First-principles data

Crystal  Symmetry  Theory  Result
CaGa2Al4  P42/mnm  r2SCAN  volume of the conventional unit cell (14 atoms) 262.6 Å³; volume per atom 18.76 Å³
RuPt2Al4  R-3m  PET-MAD-S 1.6 (machine-learned potential)  unit cell volume (hexagonal axes, Z = 3) 317.4 Å³